First-principles data

compound, theory, remark, result
tetragonal WSi₂ (101) on top of monoclinic V₂O₅ (001), r²SCAN+rVV10, this method failed a lab check: work of separation, work of separation 1.83 J m⁻²
rock-salt InTe (110) on top of hexagonal Pd₂Si (112̄1), r²SCAN+rVV10, -, work of separation 1.25 J m⁻²; shortest nearest-neighbor distance across the interface 2.67 Å; contact potential difference Φ(InTe) − Φ(Pd₂Si) -0.682 eV
Rh(111) on Ta-ended Ta2N(0001) (ε-Fe2N structure), r²SCAN+rVV10, this method failed its lab check, work of separation 6.41 J m⁻²; W_ad (capped at 2γ_metal) 5.34 J m⁻²; contact angle θ 0 deg
CsCl-type NdZn (100) on top of perovskite YScO₃ (100), r²SCAN+rVV10, this method failed a lab check: work of separation, work of separation 1.49 J m⁻²
Fm-3m ZrC(100) on P4/nmm LaOF(001), r²SCAN+rVV10, this method failed a lab check: work of separation, work of separation 0.98 J m⁻²
YGaI in bilayer form, r²SCAN+rVV10, -, work of separation 0.237 J m⁻²; shear stiffness 9.8 GPa/nm; vertical gap between the layers' outermost atomic centres 3.443 Å
cubic MgAu (111) on top of trigonal Pr₂O₂S (0001), r²SCAN+rVV10, this method failed a lab check: work of separation, work of separation 0.99 J m⁻²
antiperovskite Ti₃AlN (100) on top of rock-salt MgO (100), r²SCAN+rVV10, this method failed a lab check: work of separation, work of separation 2.36 J m⁻²
Fm-3m KF(100) on P63mc BeO(10-10), r²SCAN+rVV10, -, work of separation 0.568 J m⁻²; shortest nearest-neighbor distance across the interface 1.61 Å; interfacial dipole -2.50 eV
Fm-3m Au(111) on Pmn21 Ag3PS4(010), r²SCAN+rVV10, this method failed a lab check: work of separation, work of separation 0.838 J m⁻²
"cubic ZnGa₂O₄ (100) on top of cubic ZnAl₂O₄ (100), fit 2", r²SCAN+rVV10, -, work of separation 5.55 J m⁻²; shortest nearest-neighbor distance across the interface 1.90 Å; interfacial dipole -0.387 eV
cubic Rb₂O (110) on top of tetragonal PdS (110), r²SCAN+rVV10, -, work of separation 1.30 J m⁻²; shortest nearest-neighbor distance across the interface 1.58 Å; interfacial dipole -3.43 eV